Calculations on ZrVC2 in P4/mmm, no. 123 with DFT (PBEsol) yield a unit cell volume of 43.26 Å³, a number of formula units Z of 1 and a volume per atom of 10.81 Å³.
Calculations on HgPdAc2 in Amm2, no. 38 with r2SCAN meta-GGA yield a unit cell volume (8 atoms) of 249.4 Å³.
Calculations on Mn3B4 in Immm, no. 71 with r2SCAN meta-GGA yield a unit cell volume (14 atoms) of 113.8 Å³ and a volume per atom of 8.130 Å³.
Calculations on ZnEuGe in P63/mmc, no. 194 with PBE+U yield a unit cell volume of 293.4 Å³ and a number of atoms in the cell of 12.
Calculations on ordered Si0.5Ge0.5 in Pmma, no. 51 with DFT (PBE) yield a unit cell volume of 88.47 Å³, a number of atoms in the cell of 4 and a volume per atom of 22.12 Å³.
With r2SCAN meta-GGA, we obtain for Cu3PtNiSc3 in P-62c, no. 190 a unit cell volume of 262.8 Å³ and a number of atoms in the cell of 16.
With WC, we obtain for B1 TiC a unit cell volume of 79.54 Å³ and a number of formula units Z of 4.
With r2SCAN meta-GGA, we obtain for GaPtRh3Mg4 in Amm2, no. 38 a unit cell volume of 547.6 Å³, a number of formula units Z of 4 and a volume per atom of 15.21 Å³.
With r2SCAN meta-GGA, we obtain for In5Hg3AuAg15 in P-3m1, no. 164 a unit cell volume (48 atoms) of 905.8 Å³.
With WC, we obtain for MgCdTe2 in P3m1 a unit cell volume of 410.6 Å³ and a number of formula units Z of 3.
With PET-OMat-S (machine-learned potential), we obtain for ordered Co2Hf0.5Zr0.5Si2 in Cmmm, no. 65 a unit cell volume of 269.1 Å³ and a number of atoms in the cell of 20.
With r2SCAN meta-GGA, we obtain for Sr(BrO3)2 in P21 a unit cell volume of 303.7 Å³, a number of atoms in the cell of 18 and a volume per atom of 16.87 Å³.
Calculations on InPdRuMg in F-43m, no. 216 with HISS+SOC yield a unit cell volume (Z = 4) of 252.2 Å³.
Calculations on ordered Cs2AuP0.5Sb0.5 in Amm2, no. 38 with PET-OMat-S+D3(BJ) (machine-learned potential) yield a unit cell volume of 602.1 Å³ and a number of atoms in the cell of 16.
Calculations on In3Mg in Pm-3m, no. 221 with PET-OMAD-S (machine-learned potential) yield a unit cell volume of 95.37 Å³ and a number of formula units Z of 1.
Calculations on A15 IrCr3 with r2SCAN meta-GGA yield a unit cell volume of 98.05 Å³ and a number of atoms in the cell of 8.